First-principles data

MnFeH2 [P4/mmm]
functional: GGA-PBEsol
B0: 242 GPa

Au2BiSb [Pmmn]
functional: r²SCAN+rVV10
B0: 96 GPa

Cu7Ag [Cmmm]
functional: r²SCAN
B0: 152 GPa

Ca2CuSi3 [Fmmm]
functional: r²SCAN
B0: 73 GPa

Na4AuI2Cl [P-1]
functional: PET-MAD-S 1.6 (machine-learned potential)
B0: 20 GPa

MnGa2 [P-1]
functional: r²SCAN
B0: 73 GPa

ordered Cs0.5Na2.5Bi [P3m1]
functional: PET-MAD-S 1.6 (machine-learned potential)
B0: 12 GPa

V2O5 [Pnma]
functional: r²SCAN+rVV10
B0: 26 GPa
measured: V2O5 (Pmmn): bulk modulus = 50 GPa

VCrMnGa [F-43m]
functional: r²SCAN
B0: 131 GPa

Sc2HfN3 [I4/mmm]
functional: HSE
B0: 242 GPa

MgScAlTe4 [I-4]
functional: GGA-PBEsol
B0: 24 GPa

La2IrZn3 [Cm]
functional: r²SCAN
B0: 73 GPa

MgYPdRh [F-43m]
functional: r²SCAN
B0: 108 GPa

V5Ni4Pt [P4/mmm]
functional: r²SCAN
B0: 206 GPa

Ca2Hg [Pnma]
functional: r²SCAN
B0: 31 GPa

ScZr4B6C2 [R-3m]
functional: r²SCAN
B0: 223 GPa